{"compound": "PbZnF6", "space_group": "R-3", "method": "DFT (r2SCAN)", "unit-cell volume (hexagonal axes, Z = 3) [Å³]": 331.7}
{"compound": "ZnPbP2", "space_group": "I-42d", "method": "WC", "unit-cell volume (16 atoms) [Å³]": 380.2, "volume per atom [Å³]": 23.77}
{"compound": "Y6TeS12", "space_group": "R-3", "method": "hybrid DFT (HSE06)", "unit-cell volume (hexagonal axes) [Å³]": 1351, "number of formula units Z": 3, "volume per atom [Å³]": 23.71}
{"compound": "orthorhombic F3Li2Rb", "space_group": "Cmcm, No. 63", "method": "DFT (r2SCAN)", "unit-cell volume (24 atoms) [Å³]": 347.0}
{"compound": "orthorhombic IrNi2Si8Ti", "space_group": "Cmmm, No. 65", "method": "PET-OMat-S (machine-learned potential)", "unit-cell volume (24 atoms) [Å³]": 350.2}
{"compound": "Li2CuSi2", "space_group": "I41/amd", "method": "DFT (r2SCAN)", "unit-cell volume [Å³]": 275.0, "number of atoms in the cell": 20, "volume per atom [Å³]": 13.75}
{"compound": "skutterudite Ir2Sn3Te3", "method": "DFT (r2SCAN)", "unit-cell volume (hexagonal axes, Z = 12) [Å³]": 2495}
{"compound": "InGaSe2", "space_group": "P-6m2", "method": "PBE+D3(BJ)", "unit-cell volume [Å³]": 214.7, "number of formula units Z": 2}
{"compound": "tetragonal CuGa2LiSe4", "space_group": "I-42m, No. 121", "method": "hybrid DFT (HSE06)", "unit-cell volume (Z = 2) [Å³]": 360.4, "volume per atom [Å³]": 22.52}
{"compound": "hexagonal CuRu3", "space_group": "P-6m2, No. 187", "method": "PET-OMAD-S (machine-learned potential)", "unit-cell volume (4 atoms) [Å³]": 52.13, "volume per atom [Å³]": 13.03}
{"compound": "tetragonal Ga3MgRh4Sr2", "space_group": "P-4m2, No. 115", "method": "DFT (r2SCAN)", "unit-cell volume (Z = 1) [Å³]": 192.8}
{"compound": "rhombohedral Al2CaPt", "space_group": "R3m, No. 160", "method": "DFT (PBEsol)", "unit-cell volume (hexagonal axes, 12 atoms) [Å³]": 251.7, "volume per atom [Å³]": 20.98}